Simulation summary

DFT (r2SCAN) predicts that MnNi₂Au in #139 has a Mn spin moment magnitude (with SOC) of 3.80 μB, a Ni spin moment magnitude (with SOC) of 0.53 μB and a total spin mag. moment incl. SO coupling of 4.83 μB per formula unit.

PBE0 predicts that Sb on Sn's site next to a vacancy of Sn in rutile SnO2 in P42/mnm (remark: Sb_Sn–v_Sn can rearrange into a lower defect; v_Sn can rearrange into a lower defect) has a binding energy (energy released on pairing) for Sb_{Sn}• + Va_{Sn}′′′ -> (Sb_{Sn}-Va_{Sn})′′ of 1.75 eV.

DFT (r2SCAN) gives Cs₅SiBiAs₂(102) in #62 (remark: perhaps lowered by a distortion) a γ_surf of 0.2 J/m2.

r²SCAN+rVV10 and r²SCAN gives MgInGaSe₄ in #82 a longitudinal piezoelectric e constant maximised over direction of 0.21 C m⁻², a largest longitudinal piezoelectric charge coefficient of 3.8 pC/N, a largest shear piezoelectric modulus d of 9.3 pC/N, an absolute value of the hydrostatic piezoelectric charge coefficient of 0.0 pC/N, a highest longitudinal piezoelectric coefficient g of 47.3 mV m/N and a (k_t²)_max of 0.7 %.